DFT results

Experimentally, BaO (Fm-3m) has a static permittivity of 34 (at 248 and 333 K, 600 MHz). When hexagonal barium monoxide [P6₃/mmc] is calculated with r2SCAN and r2SCAN+rVV10, the static relative permittivity is 17.8.

When monoclinic BiCsS₄Si [P2₁/c] is calculated with r2SCAN and r2SCAN+rVV10, the static relative permittivity is 16.9.

When orthorhombic GeO₈Si₂Ti [Immm] ((001) in-plane biaxial strain of -1.6%) is calculated with DFT (PBEsol), the static relative permittivity is 20.9.

We ran r2SCAN+D4 on Na2CdCl4 [Cmmm] (on the lattice of Na2CdBr4) and found that its static relative permittivity is 7.1.

When monoclinic AsPPdRb₂ [P2₁/m] (biaxially strained by +2.4% in the (001) plane, cell otherwise fixed) is calculated with DFT (r2SCAN), the static relative permittivity is 12.1.

We ran DFT (r2SCAN) on tetragonal silver gallium germanium sulfide [I-4] and found that its static relative permittivity is 8.6.

In the lab, Bi12GeO20 (I23) shows a static permittivity of 39 (single crystal, unclamped). When sillenite Bi₁₂GeO₂₀ is calculated with HSEsol, the static relative permittivity is 35.3.

We ran DFT (PBEsol) on trigonal BaCu₂GeS₄ [P3₁21] ((0001) in-plane biaxial strain of +0.8%) (remark: doubtful) and found that its static relative permittivity is 11.8.

We ran r2SCAN and r2SCAN+rVV10 on orthorhombic potassium tetrabromoindate [Pnna] and found that its static relative permittivity is 5.5.

When monoclinic boron disulfide [P2₁/c] is calculated with r2SCAN and r2SCAN+rVV10, the static relative permittivity is 4.6.

When orthorhombic BaCu₂S₄Zr [I222] is calculated with DFT (r2SCAN), the static relative permittivity is 13.4.

We ran DFT (r2SCAN) on rhombohedral Ru₃Sb₂Zr₂ [R3m] and found that its static relative permittivity is 44.4.

We ran DFT (PBEsol) on KGeP [P3m1] (remark: doubtful: two programs disagree under PBEsol) and found that its static relative permittivity is 12.6.

When T-yttrium orthotantalate is calculated with DFT (r2SCAN), the static relative permittivity is 19.1.

We ran DFT (PBEsol) on rhombohedral cadmium carbodiimide [R-3m] (-0.75% strain applied along the [11-20] axis) and found that its static relative permittivity is 12.1.

We ran DFT (r2SCAN) on tetragonal lithium scandium tetrafluoride [I4₁/a] and found that its static relative permittivity is 9.9.